Computed values

r2SCAN+rVV10 shifted to the HSE06 gap gives C18H34N4O6 (space group P-1) a refractive index at 589 nm (at 37° from c) of 1.57, a refractive index at 589 nm (at 40° from b) of 1.63 and a refractive index at 589 nm (at 34° from a) of 1.65.
r2SCAN shifted to the HSE06 gap predicts that ZnAg2Ba2O2Se2 (space group Cmce) has a refractive index at 589 nm (along a) of 2.74, a refractive index at 589 nm (along b) of 2.69 and a refractive index at 589 nm (along c) of 2.69.
r2SCAN shifted to the HSE06 gap gives RuAs3O9 (space group P-1) a refractive index at 589 nm (at 8° from b) of 1.77, a refractive index at 589 nm (at 36° from c) of 1.89 and a refractive index at 589 nm (at 31° from a) of 1.92.
r2SCAN+rVV10 shifted to the HSE06 gap gives Fr5O6At (space group C2/m) a refractive index at 589 nm (along a) of 1.96, a refractive index at 589 nm (along b) of 1.99 and a refractive index at 589 nm (perpendicular to the ab plane) of 2.00.
r2SCAN shifted to the HSE06 gap with spin–orbit coupling gives Zn2Sr2O2TeSe (space group P3m1) a refractive index at 589 nm (across c) of 2.46 and a refractive index at 589 nm (along c) of 2.23.
r2SCAN+rVV10 shifted to the HSE06 gap gives OsBr5Cl (space group P-1) a refractive index at 589 nm (nearly perpendicular to the ab plane) of 2.45, a refractive index at 589 nm (at 14° from a) of 2.90 and a refractive index at 589 nm (at 10° from b) of 4.27.
r2SCAN+U shifted to the HSE06 gap predicts that PaCrLi4O6 (space group C2) has a refractive index at 589 nm (nearly perpendicular to the ab plane) of 1.88, a refractive index at 589 nm (at 7° from b) of 1.99 and a refractive index at 589 nm (at 8° from a) of 2.00.
r2SCAN shifted to the HSE06 gap with spin–orbit coupling gives PbSnBr4 (space group C2/m) a refractive index at 589 nm (perpendicular to the bc plane) of 2.38, a refractive index at 589 nm (along b) of 2.49 and a refractive index at 589 nm (along c) of 2.50.
r2SCAN shifted to the HSE06 gap predicts that Gd2W2O9 (space group P-1) has a refractive index at 589 nm (at 37° from a) of 2.12, a refractive index at 589 nm (at 36° from b) of 2.23 and a refractive index at 589 nm (at 36° from c) of 2.31.
r2SCAN+rVV10 shifted to the HSE06 gap gives C8H24Ge2InP (space group P-1) a refractive index at 589 nm (at 37° from b) of 1.78, a refractive index at 589 nm (at 52° from a) of 1.79 and a refractive index at 589 nm (at 48° from a) of 1.80.
r2SCAN+rVV10 shifted to the HSE06 gap predicts that SnMnS4 (space group P2/m) has a refractive index at 589 nm (at 8° from c) of 3.68, a refractive index at 589 nm (along b) of 4.18 and a refractive index at 589 nm (nearly perpendicular to the bc plane) of 4.28.
r2SCAN+U shifted to the HSE06 gap predicts that ZnGa2VO6 (space group C2/c) has a refractive index at 589 nm (nearly perpendicular to the ab plane) of 1.93, a refractive index at 589 nm (along b) of 1.95 and a refractive index at 589 nm (at 5° from a) of 2.15.